Simulation summary

With DFT (PBEsol), we obtain for bcc lanthanum metal a volume of the unit cell of 69.31 Å³ and a number of atoms in the cell of 2. Calculations on MoOsIr (P2/m) with r2SCAN meta-GGA yield a volume of the unit cell of 173.8 Å³ and a number of atoms in the cell of 12. Calculations on MgV4AlC2 (P-6m2) with MACE-MPA-0 (machine-learned potential) yield a volume of the unit cell (Z = 1) of 101.5 Å³. With r2SCAN meta-GGA, we obtain for half-Heusler ThRhSb a volume of the unit cell (12 atoms) of 301.2 Å³ and a volume per atom of 25.10 Å³. With DFT (PBE), we obtain for cubic strontium tin oxide a volume of the unit cell (5 atoms) of 69.53 Å³. Calculations on RhCo2Ir6 (Immm) with DFT (PBEsol) yield a volume of the unit cell (Z = 2) of 237.4 Å³. Calculations on CdSe6Br2 (C2/m) with r2SCAN+rVV10 yield a volume of the unit cell (18 atoms) of 497.2 Å³. With r2SCAN+U, we obtain for Ba2FeScO6 (Fm-3m) a volume of the unit cell of 514.0 Å³ and a number of atoms in the cell of 40. With r2SCAN+SOC, we obtain for Ta2TiSi2C5 (P3m1) a volume of the unit cell of 123.6 Å³, a number of atoms in the cell of 10 and a volume per atom of 12.36 Å³. Calculations on LiFeTiO4 (Imma) with r2SCAN+rVV10 yield a volume of the unit cell of 291.2 Å³ and a number of formula units Z of 4. With DFT (PBEsol), we obtain for CaSn2S3 (P-3m1) a volume of the unit cell of 141.8 Å³, a number of atoms in the cell of 6 and a volume per atom of 23.63 Å³. Calculations on Cu2AlBS4 (I-4) with r2SCAN+rVV10 yield a volume of the unit cell of 255.7 Å³, a number of formula units Z of 2 and a volume per atom of 15.98 Å³. With DFT (PBEsol), we obtain for alpha-anhydrous magnesium sulfate a volume of the unit cell (24 atoms) of 282.4 Å³. Calculations on Ba2TiS4 (I4/mmm) with r2SCAN+rVV10 yield a volume of the unit cell (14 atoms) of 353.4 Å³. With HSE06 hybrid DFT, we obtain for ZnIr2Sn2 (P-3m1) a volume of the unit cell (5 atoms) of 89.97 Å³ and a volume per atom of 17.99 Å³. Calculations on Nb4CN3 (Pmm2) with PET-MAD-S 1.6 (machine-learned potential) yield a volume of the unit cell of 173.7 Å³, a number of formula units Z of 2 and a volume per atom of 10.86 Å³. Calculations on K2InSb2 (Pnma) with r2SCAN+rVV10 yield a volume of the unit cell (Z = 8) of 1501 Å³. With HISS, we obtain for Rh2CuAl3 (Cmmm) a volume of the unit cell of 157.0 Å³ and a number of atoms in the cell of 12. Calculations on magnesium metagermanate (P21/m) with SevenNet-0+D3(BJ) (machine-learned potential) yield a volume of the unit cell (10 atoms) of 121.3 Å³. Calculations on cubic perovskite PbMoO3 with PET-OMAD-S (machine-learned potential) yield a volume of the unit cell of 62.91 Å³, a number of formula units Z of 1 and a volume per atom of 12.58 Å³. With DFT (PBEsol), we obtain for Ge4SSe3 (Pmmm) a volume of the unit cell of 167.2 Å³ and a number of atoms in the cell of 8. With DFT (PBEsol), we obtain for ZrNiSi4 (R-3m) a volume of the unit cell (hexagonal axes) of 277.4 Å³ and a number of formula units Z of 3. Calculations on Sc2TiB6 (P6/mmm) with DFT (PBEsol) yield a volume of the unit cell of 83.94 Å³ and a number of atoms in the cell of 9. Calculations on Ba2ScAlTe5 (Cmc21) with r2SCAN+rVV10 yield a volume of the unit cell of 1236 Å³ and a number of formula units Z of 4. Calculations on Zr3Ta2ReSi3 (P4/nmm) with DFT (PBE) yield a volume of the unit cell (Z = 2) of 320.9 Å³ and a volume per atom of 17.83 Å³. Calculations on LiSrCu (C2/m) with r2SCAN meta-GGA yield a volume of the unit cell (Z = 4) of 323.3 Å³ and a volume per atom of 26.94 Å³. With r2SCAN meta-GGA, we obtain for Ba4Cd (I4/mmm) a volume of the unit cell of 554.7 Å³ and a number of formula units Z of 2. Calculations on InGa2P2Sb (Cm) with PET-OMAD-S (machine-learned potential) yield a volume of the unit cell (Z = 2) of 291.6 Å³ and a volume per atom of 24.30 Å³. Calculations on MgLa3Ru (Pm-3m) with r2SCAN+rVV10 yield a volume of the unit cell of 167.3 Å³ and a number of atoms in the cell of 5. Calculations on RuCoPtSi6 (P3m1) with DFT (PBE) yield a volume of the unit cell (Z = 1) of 132.6 Å³. With rigid-ion Morse (force field), we obtain for hollandite titanium(IV) oxide a volume of the unit cell (24 atoms) of 312.6 Å³ and a volume per atom of 13.03 Å³. Calculations on CaAu2InAl (P4/nmm) with r2SCAN meta-GGA yield a volume of the unit cell of 219.9 Å³ and a number of atoms in the cell of 10.